Computed values

With r2SCAN-L, we obtain for NaNiTiS₄ (#8) (pressurized to 2.5 GPa) an average DOS within approximately ±0.2 eV of the Fermi level of 0.505 states/eV per atom.

With r²SCAN, we obtain for NASICON-type CaTi₄(PO₄)₆ (at T = 300 K) an upper cut-off frequency enclosing 50% of the integrated spectral thermal conductivity κ(ω) of 86 cm-1.

With r2SCAN+U, we obtain for CaFeF₄ (#15) a conduction-band effective mass of 6.40 m_e.

Calculations on LiAgZn2 (Fm-3m) with N12 yield an average DOS within approximately ±0.2 eV of the Fermi level of 0.260 states/eV per atom and a Fermi-surface average of vF of 12.42 10⁵ m/s.

Calculations on Ni₄CuSi (#12) with r²SCAN yield an ε2^inter(3 eV) of 10 and an ε2^inter(5 eV) of 5.8.

With r2SCAN+rVV10, we obtain for LiYBr₄ (#10) an E_hull of 15 meV atom⁻¹, a cohesive energy of 3.97 eV atom⁻¹ and a mass density of 3.95 g/cc.

With r²SCAN, we obtain for Li₂GeTeO₆ (#146) an E_hull of 0.0 meV atom⁻¹, a cohesive energy of 4.38 eV atom⁻¹, a mass density of 4.96 g/cc and a formation enthalpy with spin-orbit coupling of -1.733 eV atom⁻¹.

With r²SCAN, we obtain for Sc₂CoSn₂ (#12) a Sc 3d orbital occupancy per atom of 1.9, a barycentre of the filled part of the Sc 3d band referenced to the Fermi energy of -1.75 eV, a Co 3d orbital occupancy per atom of 8.0, a barycentre of the filled part of the Co 3d band referenced to the Fermi energy of -1.66 eV, a Sn 5s orbital occupancy per atom of 1.4 and a barycentre of the filled part of the Sn 5s band referenced to the Fermi energy of -7.90 eV.

Calculations on C3H7ClOSn (P21/c) with r2SCAN+rVV10 yield an electric field gradient Vzz at Sn of -23.8 ×10²¹ V/m², a Sn quadrupolar asymmetry parameter ηQ of 0.26, an electric field gradient Vzz at O of 13.4 ×10²¹ V/m², an O quadrupolar asymmetry parameter ηQ of 0.92, an absolute value of eQV_zz/h at the oxygen nucleus of 8.31 MHz and a highest O NQR frequency of 2.23 MHz.

With r²SCAN, we obtain for the (110) surface of Ca5Rh2 (C2/c) (ending in Ca over Rh) an outward displacement of the outermost Ca atoms relative to the slab centre of -0.46 Å.

With r2SCAN+rVV10, we obtain for Ba3In2P4 (C2/c) (at 300 K) a lattice component of thermal conductivity (κl) of 1.6 W m-1 K-1, a monoisotopic lattice thermal conductivity of 1.6 W m-1 K-1, a lattice thermal conductivity including grain-boundary scattering (100 nm grains) of 1.0 W m-1 K-1, a lattice thermal diffusivity of 1.2 mm²/s, a constant-volume heat capacity of 1.31 MJ/(m³ K) and a Cv-weighted anharmonic phonon linewidth as % of frequency of 1.9.

With SG4, we obtain for Ni₃AgCuGa₃ (#25) an average DOS within approximately ±0.2 eV of the Fermi level of 0.493 states/eV per atom.

With r2SCAN+rVV10, we obtain for Tl2BaThS4 (P2/m) a formation energy of -1.6 eV atom⁻¹.

Calculations on ordered Ag₂Sn₀.₅Si₀.₅S₃ (#8) with GGA-PBEsol yield a formation energy of -0.3 eV atom⁻¹.

Calculations on Li2HfZrPt2Ga2 (P-4m2) with r²SCAN yield a formation energy of -0.9 eV atom⁻¹.

Calculations on Na₂MgZn₂Se₄ (#12) with r2SCAN + spin-orbit coupling yield a band gap Eg including spin-orbit coupling (r2SCAN) of 2.08 eV.

Calculations on Na2GeTeO6 (P-31c) with r²SCAN yield an absolute value of eQV_zz/h at the germanium nucleus of 3.95 MHz, a highest Ge NQR frequency of 0.658 MHz, an electric field gradient Vzz at Te of 2.09 ×10²¹ V/m², a Te quadrupolar asymmetry parameter ηQ of 0.00, an electric field gradient Vzz at O of 10.7 ×10²¹ V/m² and an O quadrupolar asymmetry parameter ηQ of 0.76.

With r²SCAN, we obtain for PdPtS₂ (#47) an elastic tensor component C44 of 17.8 GPa, an elastic tensor component C55 of 22.2 GPa and an elastic tensor component C66 of 10.2 GPa.

Calculations on Cu₂Cr₃TaS₈ (#166) with r²SCAN yield a computed minimum direct band gap of 0.06 eV and a computed band gap including spin-orbit coupling of 0.00 eV.

Calculations on CuInHfS₃ (#63) with r²SCAN yield an E_hull of 41 meV atom⁻¹, a cohesive energy of 4.68 eV atom⁻¹, a mass density of 5.98 g/cc and a formation enthalpy with spin-orbit coupling of -1.092 eV atom⁻¹.

Calculations on PbB2Te4 (I422) with PET-OMat-S (machine-learned potential) yield a formation energy of 0.1 eV atom⁻¹.

With r2SCAN+U, we obtain for MoSbO₅ (#14) a shear modulus μ of 68.2 GPa, a Young modulus of 166 GPa, a Poisson's ratio of 0.22, a mass density of 5.64 g/cc, a bulk modulus of elasticity of 96.7 GPa and a universal anisotropy index A^U of 0.60.

Calculations on LaPt₂GaAl (#119) with r²SCAN yield a CIELAB lightness L* of 78, a CIELAB red-green coordinate a* of 7, a b* of 18 and a chroma C* of 19.

Calculations on the (010) facet of Sr₂AgAuO₄ (#12) (terminated by half a plane of Sr over O, from the bulk band edges) with HSE yield a surface EA of 0.3 eV.